Q: What does PET-MAD-S 1.6+D3(BJ) (machine-learned potential) give for Lu2YAlO6 (lutetium yttrium aluminum oxide) in R-3, no. 148 (at the lattice parameters of La2YAlO6)?
A: The minimum optical phonon frequency ω_min at the Γ point (imaginary modes negative) is 127.8 cm⁻¹.

Task: estimate the HSE06 result for Mg2TiSnO6 (magnesium titanium tin oxide) in R3, no. 146.
Answer: ion-clamped dielectric constant 4.03, index of refraction 2.01, linear birefringence 0.022, below-gap reflectance 0.112 and electronic contribution to the polarizability 12.7 Å³ per formula unit

Task: estimate the r2SCAN shifted to the HSE06 gap result for Sr3MoN4 (strontium molybdenum nitride) in C2/c, no. 15.
Answer: threshold energy for direct absorption of 1 per micrometer 3.19 eV, theoretical onset energy in excess of the band gap Eg 0.18 eV, threshold energy for direct absorption of 10 per micrometer 3.72 eV, α at 589 nm (direct transitions only) 0.00 per μm and ideal solar cell efficiency for a 0.5 μm thick absorber with direct absorption only 2.9 %

Q: What does r2SCAN+rVV10 give for AgIBr in P-1?
A: The C24 is -9.2 GPa, the C25 is -9.1 GPa, the C26 is 1.8 GPa, the C34 is -6.1 GPa, the C35 is -6.1 GPa and the C36 is 1.2 GPa.

Task: estimate the r²SCAN result for the (010) surface of PtAg in Pmmn (4.7 Å film) (remark: doubtful).
Answer: specific surface energy 1.28 J/m²

Task: estimate the r²SCAN result for a (11-20) slab of CoNiCu2 intermetallic in P3m1, no. 156 (film 6.2 angstroms in thickness).
Answer: theoretical Eg 0.00 eV

Q: What does r²SCAN give for Ru2InP (ruthenium indium phosphide) in Pmmn, no. 59?
A: The bulk elastic modulus is 170 GPa.

Task: estimate the r²SCAN result for CdGaSbSe in R3m, no. 160 (-1% (0001) biaxial strain).
Answer: V/N 28.5 Å³/atom

Q: What does r2SCAN with HSE06 band edges give for Li on Zn's site in MgZn2S3 in Imm2 (in the growth that favours it most)?
A: The formation energy E_f of the defect with charge +1 for a Fermi level at the top of the valence band is 1.18 eV, the formation energy E_f of the defect with charge 0 for a Fermi level at the top of the valence band is 1.27 eV and the formation energy E_f of the defect with charge -1 for a Fermi level at the top of the valence band is 1.85 eV.

Q: What does r2SCAN+rVV10 give for CsEr6CI12 in R-3, no. 148?
A: The DOS-weighted average of E − E_VBM over occupied I 5p states is -3.69 eV.

Task: estimate the r²SCAN result for CsK4Cu3F12 (cesium potassium copper fluoride) in Im-3, no. 204.
Answer: magnetization M 0.10 μ_B/atom

Q: What does r2SCAN+rVV10 give for LiAgBeSiTe4 in I-4, no. 82?
A: The theoretical Eg is 0.79 eV.

Task: estimate the rMS-RPBEl result for Ta3In intermetallic in P4/mmm, no. 123 (+1.6% [001] uniaxial strain).
Answer: D(E) averaged from about 0.2 eV below to about 0.2 eV above EF 0.531 states/eV per atom, mean carrier speed at the Fermi energy 3.877 10⁵ m/s, energy difference ΔE with respect to the unstrained lattice 1.842 meV/atom and σ_uniaxial (tensile > 0) 2.116 GPa

Q: What does r2SCAN+rVV10 give for Ba3In4Bi2 intermetallic in C2/m, no. 12?
A: The shear modulus is 17.4 GPa, the Young's modulus E is 44.3 GPa, the Poisson ratio (ν) is 0.27, the theoretical density is 6.79 g/cm^3, the bulk modulus B is 30.2 GPa and the universal anisotropic index is 1.5.

Task: estimate the r2SCAN+rVV10 result for a film of ScAlN2(110) [Pmc21] on FeCo(110) [Pm-3m] (remark: an idealized interface; this method failed its lab check).
Answer: ion-relaxed inverse interfacial capacitance Ci⁻¹ -0.7 m²/F and additional equivalent oxide thickness (EOT) including ionic relaxation -0.3 Å

Task: estimate the r²SCAN result for Cu2Ag in I4/mmm.
Answer: occupation n_3d per Cu atom 9.8, occupied Cu 3d band centre relative to EF -2.92 eV, occupation n_4d per Ag atom 9.9 and occupied Ag 4d band centre relative to EF -4.92 eV

Task: estimate the r²SCAN result for MnIr5 intermetallic in Cmmm, no. 65.
Answer: Fermi-level density of states g(EF) in the presence of SOC 0.76 per eV per atom and cohesive energy per atom with spin-orbit coupling (SOC) 6.03 eV/atom

Task: estimate the OFR2 result for CrPt2 intermetallic in I4/mmm, no. 139.
Answer: V/N 14.2 Å³/atom

Q: What does r2SCAN+rVV10 give for amorphous Ga54In26Zn20 oxide (remark: a learned potential made the glass)?
A: The phonon heat capacity Cv(100 K) in the harmonic approximation is 0.198 kJ/(kg K), the phonon heat capacity Cv(150 K) in the harmonic approximation is 0.287 kJ/(kg K), the phonon heat capacity Cv(200 K) in the harmonic approximation is 0.356 kJ/(kg K), the phonon heat capacity Cv(250 K) in the harmonic approximation is 0.408 kJ/(kg K), the phonon heat capacity Cv(300 K) in the harmonic approximation is 0.446 kJ/(kg K) and the phonon heat capacity Cv(400 K) in the harmonic approximation is 0.494 kJ/(kg K).

Task: estimate the r2SCAN with HSE06 band edges result for the Ag vacancy (V_Ag) in AgAuF4 (silver gold fluoride) in I4/mcm, no. 140 (remark: further charges may be stable).
Answer: emission bandwidth at room temperature for electron capture by a center of charge 0 0.33 eV

Task: estimate the r²SCAN result for Sc5Pd2Ga5 in Immm.
Answer: optical reflectivity R at 450 nm 54 %, optical reflectivity R at 550 nm 53 %, optical reflectivity R at 633 nm 53 % and optical reflectivity R at 650 nm 53 %

Q: What does r²SCAN give for Co5Al3 intermetallic in Cmmm, no. 65?
A: The ħω_p (intraband, unscreened) is 4.81 eV, the smallest eigenvalue of the unscreened plasma frequency tensor is 4.51 eV, the first (lowest) plasmon energy is 18.95 eV, the LSPR quality factor −ε′/ε″ (λ = 633 nm) is 0.47, the αs (opaque sample) is 42 % and the visible light transmission (VLT) through a 10 nm film is 33 %.

Task: estimate the r2SCAN+U result for a (0 1 0) slab of BaAgNiF6 (barium silver nickel fluoride) in C2, no. 5 (outermost layer a half layer of BaF2, subsurface Ag and, on the other side, outermost layer a half layer of BaF2, subsurface NiF2).
Answer: average surface energy of the two slab faces 0.46 J/m² and mean surface stress (fxx + fyy)/2 (tension positive) 0.1 N/m

Q: What does r²SCAN give for CuMgPt2O6 (copper magnesium platinum oxide) in Cmmm, no. 65?
A: The energy above the ground-state hull is 0.0 meV/atom, the cohesive energy is 4.57 eV/atom, the theoretical density is 8.80 g/cm^3 and the ΔEf with SOC is -1.181 eV/atom.

Task: estimate the r²SCAN result for Li2CePrO2Se2 in P4mm, no. 99 (remark: 4f levels left out).
Answer: theoretical Eg (direct) 0.80 eV

Task: estimate the r2SCAN+rVV10 result for Ba3La2Ge2Se4 in R3m.
Answer: bulk elastic modulus 52 GPa

Task: estimate the AMSET (on r2SCAN's bands) result for MgGeP2 in I-42d, no. 122 (light: 450, lifetime: 1, gap: HSE06, bands: semilocal).
Answer: electron mobility μn in the solar cell 329.9 cm²/Vs and μh in the photovoltaic cell 256.6 cm²/Vs

Q: What does PBE0 give for a P–P defect pair (P_Si–P_Si) in ZrSiO4 in I41/amd, no. 141 (remark: some electrons of P_Si–P_Si(-4) may be the host's own; P_Si–P_Si(-4) may not be converged; some electrons of P_Si(-3) may be the host's own)?
A: The Eb (P_Si^{3-} + P_Si^{-} ⇌ (P_Si-P_Si)^{4-}, > 0 is attractive) is -0.02 eV.

Q: What does r2SCAN+rVV10 give for amorphous 63.9ZrO2-19.7Al2O3-16.3Ta2O5 (mol%) (remark: a learned potential made the glass)?
A: The phonon heat capacity Cv(100 K) in the harmonic approximation is 0.157 kJ/(kg K), the phonon heat capacity Cv(150 K) in the harmonic approximation is 0.250 kJ/(kg K), the phonon heat capacity Cv(200 K) in the harmonic approximation is 0.325 kJ/(kg K), the phonon heat capacity Cv(250 K) in the harmonic approximation is 0.382 kJ/(kg K), the phonon heat capacity Cv(300 K) in the harmonic approximation is 0.425 kJ/(kg K) and the phonon heat capacity Cv(400 K) in the harmonic approximation is 0.482 kJ/(kg K).

Task: estimate the r2SCAN+rVV10 result for Fm-3m TaN(100) on Fd-3m C(111).
Answer: d_min (film–substrate) 1.49 Å

Q: What does r²SCAN give for Sc4AuC3 (scandium gold carbide) in P63/mmc, no. 194?
A: The ΔHf is -0.57 eV/atom.

Task: estimate the r²SCAN result for Hf2Ti3Bi2 intermetallic in C2/m, no. 12.
Answer: occupation n_6p per Bi atom 3.7 and occupied Bi 6p band centre relative to EF -3.64 eV